Compound & Symmetry & Functional & Remark & Result \\
\hline
rhombohedral GaMo$_4$Se$_8$ & R3m, rhombohedral & DFT (PBE) & - & volume of the conventional unit cell (hexagonal axes) 817.0 Å³; number of formula units Z 3 \\
orthorhombic PbO & Pmn2$_1$, orthorhombic & rev-vdW-DF2 & - & unit cell volume 76.23 Å³; number of formula units Z 2 \\
spinel ZnAl$_2$Se$_4$ & - & DFT (PBEsol) & - & unit cell volume 1176 Å³; number of formula units Z 8; volume per atom 21.00 Å³ \\
tetragonal SrSnBi$_2$ & I$\bar{4}$2d, tetragonal & r2SCAN+rVV10 & - & volume of the conventional unit cell (Z = 4) 611.0 Å³ \\
1T-VS$_2$ & - & r2SCAN+D4 & - & unit-cell volume 53.19 Å³; number of atoms in the cell 3; volume per atom 17.73 Å³ \\
cubic Ac$_2$Ge$_3$O$_9$ & I23, cubic & r2SCAN meta-GGA & - & cell volume V (Z = 4) 738.1 Å³; volume per atom 13.18 Å³ \\
AgSn4 & Ccce & BEEF-vdW & - & conventional cell volume 549.9 Å³; number of formula units Z 4 \\
orthorhombic SiS$_2$ & C222$_1$, orthorhombic & rev-vdW-DF2 & - & conventional cell volume (Z = 8) 564.8 Å³ \\
rhombohedral LaThSc$_2$Bi$_2$Sb$_2$ & R$\bar{3}$m, rhombohedral & r2SCAN meta-GGA & - & conventional cell volume (hexagonal axes) 730.1 Å³; number of formula units Z 3 \\
rhombohedral CuCrS$_2$ & R$\bar{3}$m, rhombohedral & DFT (PBEsol) & - & conventional cell volume (hexagonal axes, Z = 3) 211.1 Å³ \\
hexagonal MgV$_2$B$_6$ & P6$_3$/mmc, hexagonal & DFT (PBEsol) & - & conventional cell volume (18 atoms) 144.7 Å³ \\
orthorhombic Ta$_2$O$_5$ & Pbam, orthorhombic & HSE06 hybrid DFT & - & volume of the unit cell (Z = 2) 248.4 Å³ \\
diamond-cubic Ge & Fd$\bar{3}$m, cubic & GFN1-xTB (tight binding) & - & conventional cell volume 195.0 Å³; number of atoms in the cell 8 \\
Zr7O11N2 & P1 & r2SCAN meta-GGA & - & unit cell volume (Z = 2) 470.0 Å³; volume per atom 11.75 Å³ \\
In2B2N3As & Cm & rev-vdW-DF2 & - & unit-cell volume 208.9 Å³; number of formula units Z 2 \\
monoclinic Sr$_5$CaO$_6$ & C2/m, monoclinic & r2SCAN+D3(BJ)-ATM & - & cell volume 394.9 Å³; number of atoms in the cell 24 \\
orthorhombic Ta$_2$WNbC$_4$ & Cmmm, orthorhombic & optB88-vdW & - & conventional cell volume 177.4 Å³; number of formula units Z 2; volume per atom 11.09 Å³ \\
Li2CaGeO4 & I-42m & r2SCAN+rVV10 & - & unit cell volume (16 atoms) 171.2 Å³ \\
rock-salt SrSe & Fm-3m & mBEEF & - & unit cell volume (Z = 4) 251.4 Å³ \\
cubic Zn$_3$PtSn$_8$ & Pm$\bar{3}$m, cubic & DFT (PBEsol) & - & volume of the conventional unit cell (12 atoms) 285.8 Å³ \\
tetragonal SrOs$_2$P$_2$ & I4/mmm, tetragonal & r2SCAN meta-GGA & - & unit-cell volume 187.0 Å³; number of formula units Z 2; volume per atom 18.70 Å³ \\
PtAl & Pnma & r2SCAN meta-GGA & doubtful: it relaxed to a cell whose proportions differ from the given one's by over 8% & unit cell volume (Z = 4) 124.6 Å³ \\
monoclinic Ca$_3$MgTi$_8$F$_{40}$ & Cm, monoclinic & PBE0 & - & unit cell volume (104 atoms) 1596 Å³ \\
monoclinic SnGe$_3$Se$_2$Te$_2$ & Pm, monoclinic & rev-vdW-DF2 & - & volume of the conventional unit cell 213.7 Å³; number of formula units Z 1 \\
monoclinic VMo$_2$NbS$_8$ & P2/m, monoclinic & DFT (PBEsol) & - & cell volume V 198.7 Å³; number of formula units Z 1; volume per atom 16.56 Å³ \\
rhombohedral Cu$_2$Mn$_3$TiS$_8$ & R$\bar{3}$m, rhombohedral & r2SCAN meta-GGA & - & unit-cell volume (hexagonal axes) 736.7 Å³; number of formula units Z 3 \\
cubic BaLi & Pm$\bar{3}$m, cubic & r2SCAN meta-GGA & - & volume of the unit cell 88.55 Å³; number of formula units Z 1 \\
orthorhombic Mg$_2$PN$_3$ & Cmc2$_1$, orthorhombic & PET-MAD-S 1.6 (machine-learned potential) & - & volume of the conventional unit cell (Z = 4) 258.9 Å³; volume per atom 10.79 Å³ \\
4H-Ag & - & EAM (force field) & - & cell volume V 68.64 Å³; number of atoms in the cell 4 \\
HfTi3O8 & Cmmm & CHGNet 0.3.0 (machine-learned potential) & - & volume of the conventional unit cell 268.1 Å³; number of formula units Z 2 \\
tetragonal CrZnAl$_2$ & I$\bar{4}$m2, tetragonal & r2SCAN meta-GGA & - & conventional cell volume (8 atoms) 116.3 Å³ \\
BaMg2Al2 & Cm & PET-OMat-S (machine-learned potential) & - & unit cell volume 555.5 Å³; number of formula units Z 4; volume per atom 27.78 Å³ \\